Calculated properties

Crystal & Space group & Functional & Result \\
\hline
cubic Ga$_{2}$Fe$_{6}$N & Fm-3m & r2SCAN & unit cell volume (Z = 4) 417.2 Å³ \\
rhombohedral PtSiCSn & R3m & rev-vdW-DF2 & unit cell volume (hexagonal axes, Z = 6) 393.5 Å³; volume per atom 16.40 Å³ \\
2H-NiSrO$_{3}$ & - & r2SCAN & unit cell volume 118.6 Å³; number of atoms in the cell 10 \\
RbLi2F3 & I4/mmm & HSE06 & unit cell volume (Z = 2) 148.6 Å³ \\